monoclinic Al2Ga2SbP3 (space group Pm) / SevenNet-0 (machine-learned potential) / conventional cell volume 360.9 Å³ / number of formula units Z 2 / volume per atom 22.55 Å³
rhombohedral KSbO2 (space group R-3m) / MACE-MPA-0 (machine-learned potential) / unit cell volume (hexagonal axes) 207.8 Å³ / number of atoms in the cell 12
monoclinic Li3Fr2Br5 (space group C2/m) / r2SCAN+D3(BJ)-ATM / conventional cell volume 633.9 Å³ / number of atoms in the cell 20 / volume per atom 31.70 Å³
cubic Mg4Se3O (space group P-43m) / r2SCAN0 / volume of the unit cell (Z = 1) 170.5 Å³
cubic BiNi4Mn4Sb3 (space group P-43m) / HSE06 hybrid DFT / unit cell volume 213.1 Å³ / number of formula units Z 1
cubic ZnPtRhY (space group F-43m) / r2SCAN meta-GGA / cell volume V (16 atoms) 272.3 Å³
hexagonal Rh2Sb (space group P6_3/mmc) / DFT-LDA / cell volume 103.0 Å³ / number of formula units Z 2
tetragonal ordered In0.25Ga0.25Al0.5N (space group P-42m) / PET-OMAD-S (machine-learned potential) / volume of the conventional unit cell (8 atoms) 94.82 Å³